{"formula": "Cd(VO)2(PO4)2", "sg": "P21/c", "xc": "r2SCAN+U", "effective mass of conduction electrons along a direction inclined 33° to the reciprocal lattice vector a* [m₀]": 49}
{"formula": "C4H12F2Ga2N2O8P2", "sg": "No. 2", "xc": "r2SCAN+rVV10", "electron effective mass along a direction 14° from [1−10] [m₀]": 0.57, "effective mass of conduction electrons along a direction inclined 27° to the reciprocal lattice vector a* [m₀]": 0.65, "electron effective mass along a direction 11° from [001] [m₀]": 1.1}
{"formula": "BaSbS2F", "sg": "No. 2", "xc": "r2SCAN+rVV10", "electron effective mass at 2° from the b axis [m₀]": 0.24, "electron m* (∥ a) [m₀]": 0.96}
{"formula": "CsIr(PO4)2", "sg": "C2/m", "xc": "r2SCAN", "electron m* (∥ a) [m₀]": 1.9, "m_e*[010] [m₀]": 4.5}
{"formula": "K3TeCl", "sg": "P21/m", "xc": "r2SCAN+rVV10", "electron effective mass along a direction 19° from [101] [m₀]": 0.36, "electron effective mass along a direction 21° from [10−1] [m₀]": 0.44, "m_e*[010] [m₀]": 0.47}
{"formula": "AgCuSbO4", "sg": "Imma", "xc": "r2SCAN", "m_e*[010] [m₀]": 0.25, "electron m* (∥ a) [m₀]": 0.33, "m_e* along c [m₀]": 0.34}
{"formula": "BiAlS3", "sg": "Ama2", "xc": "r2SCAN+rVV10", "m_e*[010] [m₀]": 0.31, "electron m* (∥ a) [m₀]": 0.62, "m_e* along c [m₀]": 1.0}
{"formula": "PbY2I2", "sg": "No. 164", "xc": "r2SCAN+rVV10", "m_n* parallel to the (001) plane [m₀]": 0.26, "m_e* along c [m₀]": 0.95}
{"formula": "Ba2Ag2CuZnF14", "sg": "No. 15", "xc": "r2SCAN", "m_e*[010] [m₀]": 41, "effective mass of conduction electrons along a direction inclined 3° to the reciprocal lattice vector a* [m₀]": 45}
{"formula": "Na2NiVF7", "sg": "Imma", "xc": "r2SCAN+U", "m_e*[010] [m₀]": 25}
{"formula": "BiMgFeO5", "sg": "P21/c", "xc": "r2SCAN+U", "m_e*[010] [m₀]": 0.40, "effective electron mass along a* [m₀]": 0.63, "m_e* along c [m₀]": 0.77}
{"formula": "Bi2PdO5", "sg": "No. 62", "xc": "r2SCAN", "m_e*[010] [m₀]": 0.16, "m_e* along c [m₀]": 11, "electron m* (∥ a) [m₀]": 12}
{"formula": "C4H6NiO6", "sg": "No. 14", "xc": "r2SCAN+U+rVV10", "electron effective mass at 8° from the a axis [m₀]": 10, "m_e*[010] [m₀]": 30, "electron effective mass along a direction 8° from the reciprocal axis c* [m₀]": 33}
{"formula": "Rb3PbNi2F9", "sg": "No. 164", "xc": "r2SCAN+U", "m_n* parallel to the (001) plane [m₀]": 3.8, "m_e* along c [m₀]": 3.9}
{"formula": "C4H4N2", "sg": "No. 33", "xc": "r2SCAN+rVV10", "m_e* along c [m₀]": 2.2, "m_e*[010] [m₀]": 4.7}
{"formula": "RbH3Te", "sg": "Pnnm", "xc": "r2SCAN", "electron m* (∥ a) [m₀]": 0.11, "m_e* along c [m₀]": 1.3}
{"formula": "Cs2LiPa2Se6", "sg": "No. 12", "xc": "r2SCAN+rVV10", "m_e*[010] [m₀]": 3.8, "electron m* (∥ a) [m₀]": 6.9}
{"formula": "Cs2SrMgF6", "sg": "No. 123", "xc": "r2SCAN", "m_n* parallel to the (001) plane [m₀]": 0.46, "m_e* along c [m₀]": 0.48}
{"formula": "RbMgH3", "sg": "No. 166", "xc": "r2SCAN", "m_n* parallel to the (001) plane [m₀]": 0.40, "m_e* along c [m₀]": 0.47}
{"formula": "RbK2TlBr4", "sg": "No. 10", "xc": "r2SCAN+rVV10", "m_e*[010] [m₀]": 0.43, "electron effective mass along a direction 5° from the reciprocal axis c* [m₀]": 0.61, "electron effective mass at 5° from the a axis [m₀]": 1.4}
{"formula": "Ca2AuO2Cl", "sg": "R-3m", "xc": "r2SCAN", "m_n* parallel to the (001) plane [m₀]": 0.44, "m_e* along c [m₀]": 15}
{"formula": "Cs6AgCl5", "sg": "No. 12", "xc": "r2SCAN+rVV10", "electron effective mass along [101] [m₀]": 1.3, "m_e*[010] [m₀]": 1.3, "electron effective mass along [10−1] [m₀]": 1.7}
{"formula": "PaV(PO4)2", "sg": "P-3m1", "xc": "r2SCAN+U", "m_e* along c [m₀]": 2.1}
{"formula": "Cu2Cd3Br8", "sg": "No. 12", "xc": "r2SCAN+rVV10", "m_e*[010] [m₀]": 0.26, "m_e* along c [m₀]": 0.26, "effective electron mass along a* [m₀]": 0.31}
{"formula": "K3OsO4(OH)2", "sg": "No. 11", "xc": "r2SCAN", "electron effective mass at 4° from the a axis [m₀]": 18, "m_e*[010] [m₀]": 20}
{"formula": "PdGeSe3", "sg": "No. 12", "xc": "r2SCAN+rVV10", "electron effective mass at 7° from the a axis [m₀]": 1.2, "m_e* perpendicular to that axis [m₀]": 0.29}
{"formula": "LuO(NO3)", "sg": "No. 39", "xc": "r2SCAN+rVV10", "m_e*[010] [m₀]": 2.3, "m_e* along c [m₀]": 3.5, "electron m* (∥ a) [m₀]": 3.7}
{"formula": "Li3VF6", "sg": "Pna21", "xc": "r2SCAN+U", "electron m* (∥ a) [m₀]": 29, "m_e*[010] [m₀]": 40}
{"formula": "K3Ca2HgF9", "sg": "No. 164", "xc": "r2SCAN", "m_n* parallel to the (001) plane [m₀]": 0.97, "m_e* along c [m₀]": 1.2}
{"formula": "Sr2GeAs2", "sg": "P21/c", "xc": "r2SCAN+rVV10", "electron effective mass along a direction 6° from [001] [m₀]": 0.24, "m_e*[010] [m₀]": 0.67, "effective mass of conduction electrons along a direction inclined 6° to the reciprocal lattice vector a* [m₀]": 2.0}
{"formula": "MgSiTeO6", "sg": "No. 163", "xc": "r2SCAN", "m_n* parallel to the (001) plane [m₀]": 0.45, "m_e* along c [m₀]": 0.79}
{"formula": "SrAgF5", "sg": "No. 15", "xc": "r2SCAN", "m_e* along c [m₀]": 0.38, "effective electron mass along a* [m₀]": 22}